First-principles data

Compound & Symmetry & Method & Result \\
\hline
C₁₀H₈N₆ & P2₁/c & r2SCAN with spin–orbit coupling & spin-splitting energy ΔE (VB) 0.00 meV; k-linear spin-splitting coefficient of the valence band 0.00 eV Å; conduction-band spin splitting 0.00 meV; conduction-band spin-splitting constant α 0.00 eV Å \\
Au₄AtCl₃ & Cmm2 & r2SCAN with spin–orbit coupling & spin-splitting energy ΔE (VB) 27 meV; k-linear spin-splitting coefficient of the valence band 0.50 eV Å; conduction-band spin splitting 25 meV; conduction-band spin-splitting constant α 0.33 eV Å \\
CaPdSeO₆ & P312 & r2SCAN with spin–orbit coupling & spin-splitting energy ΔE (VB) 71 meV; conduction-band spin splitting 18 meV \\
YCo(CN)₆ (yttrium hexacyanocobaltate) & P6₃/mmc & r2SCAN with spin–orbit coupling & spin-splitting energy ΔE (VB) 0.00 meV; k-linear spin-splitting coefficient of the valence band 0.00 eV Å; conduction-band spin splitting 0.00 meV; conduction-band spin-splitting constant α 0.00 eV Å \\
Hf2Ni2InBi & I-42d & r2SCAN with spin–orbit coupling & spin-splitting energy ΔE (VB) 0.00 meV; conduction-band spin splitting 4 meV; conduction-band spin-splitting constant α 0.20 eV Å \\
CaMgCdCl₆ & P3̄1c & r2SCAN with spin–orbit coupling & spin-splitting energy ΔE (VB) 0.00 meV; k-linear spin-splitting coefficient of the valence band 0.00 eV Å; conduction-band spin splitting 0.00 meV; conduction-band spin-splitting constant α 0.00 eV Å \\
C₁₄H₁₇N₃O₄ & P1̄ & r2SCAN with spin–orbit coupling & spin-splitting energy ΔE (VB) 0.00 meV; k-linear spin-splitting coefficient of the valence band 0.00 eV Å; conduction-band spin splitting 0.00 meV; conduction-band spin-splitting constant α 0.00 eV Å \\
AgVO₃ (silver metavanadate) & Cmcm & r2SCAN with spin–orbit coupling & spin-splitting energy ΔE (VB) 0.00 meV; k-linear spin-splitting coefficient of the valence band 0.00 eV Å; conduction-band spin splitting 0.00 meV; conduction-band spin-splitting constant α 0.00 eV Å \\
Ra2NH & P-3m1 & r2SCAN with spin–orbit coupling & spin-splitting energy ΔE (VB) 0.00 meV; k-linear spin-splitting coefficient of the valence band 0.00 eV Å; conduction-band spin splitting 0.00 meV; conduction-band spin-splitting constant α 0.00 eV Å \\
Na3PdGa3O8 & R-3m & r2SCAN with spin–orbit coupling & spin-splitting energy ΔE (VB) 0.00 meV; k-linear spin-splitting coefficient of the valence band 0.00 eV Å; conduction-band spin splitting 0.00 meV; conduction-band spin-splitting constant α 0.00 eV Å \\
K₂Na₂ZnAs₂ & R3̄m & r2SCAN with spin–orbit coupling & spin-splitting energy ΔE (VB) 0.00 meV; k-linear spin-splitting coefficient of the valence band 0.00 eV Å; conduction-band spin splitting 0.00 meV; conduction-band spin-splitting constant α 0.00 eV Å \\
C₁₃H₉ClO₄ & P2₁ & r2SCAN with spin–orbit coupling & spin-splitting energy ΔE (VB) 0.00 meV; conduction-band spin splitting 0.00 meV \\
Li₆H₄O & Cmcm & r2SCAN with spin–orbit coupling & spin-splitting energy ΔE (VB) 0.00 meV; k-linear spin-splitting coefficient of the valence band 0.00 eV Å; conduction-band spin splitting 0.00 meV; conduction-band spin-splitting constant α 0.00 eV Å \\
alpha-cristobalite SiO2 & P41212 & r2SCAN with spin–orbit coupling & spin-splitting energy ΔE (VB) 0.00 meV; conduction-band spin splitting 0.00 meV \\
CsNaMgTe₂ & C2/m & r2SCAN with spin–orbit coupling & spin-splitting energy ΔE (VB) 0.00 meV; k-linear spin-splitting coefficient of the valence band 0.00 eV Å; conduction-band spin splitting 0.00 meV; conduction-band spin-splitting constant α 0.00 eV Å \\
Cs₄GeS₄ & P4₂/nmc & r2SCAN with spin–orbit coupling & spin-splitting energy ΔE (VB) 0.00 meV; k-linear spin-splitting coefficient of the valence band 0.00 eV Å; conduction-band spin splitting 0.00 meV; conduction-band spin-splitting constant α 0.00 eV Å \\
Cs₃KSb₂O₅ & Cm & r2SCAN with spin–orbit coupling & spin-splitting energy ΔE (VB) 2 meV; conduction-band spin splitting 48 meV \\
Sc₂(SeO₃)₃ (scandium selenite) & P6₃/m & r2SCAN with spin–orbit coupling & spin-splitting energy ΔE (VB) 0.00 meV; k-linear spin-splitting coefficient of the valence band 0.00 eV Å; conduction-band spin splitting 0.00 meV; conduction-band spin-splitting constant α 0.00 eV Å \\
NOCl (nitrogen oxychloride) & P2₁/c & r2SCAN with spin–orbit coupling & spin-splitting energy ΔE (VB) 0.00 meV; k-linear spin-splitting coefficient of the valence band 0.00 eV Å; conduction-band spin splitting 0.00 meV; conduction-band spin-splitting constant α 0.00 eV Å \\
Rb3K5Cl8 & R-3m & r2SCAN with spin–orbit coupling & spin-splitting energy ΔE (VB) 0.00 meV; k-linear spin-splitting coefficient of the valence band 0.00 eV Å; conduction-band spin splitting 0.00 meV; conduction-band spin-splitting constant α 0.00 eV Å \\
AuNb(PO₄)₂ & C2/m & r2SCAN with spin–orbit coupling & spin-splitting energy ΔE (VB) 0.00 meV; k-linear spin-splitting coefficient of the valence band 0.00 eV Å; conduction-band spin splitting 0.00 meV; conduction-band spin-splitting constant α 0.00 eV Å \\